r2SCAN gives Sr4CaSi3 (space group I4/mcm) a bulk modulus of 36 GPa.